Computed values

Compound  Symmetry  Theory  Energy spacing of the two uppermost valence bands [eV]
RbNaIn2Br4  P2/m, no. 10  r2SCAN+rVV10  0.69
Bi4V2O11  C2, no. 5  r²SCAN  0.01
RhV3O9  C2/c  r²SCAN  0.06
CsMgScS3  Cmcm, no. 63  r2SCAN+rVV10  0.00
AlNbO4  F-43m, no. 216  r²SCAN  0.00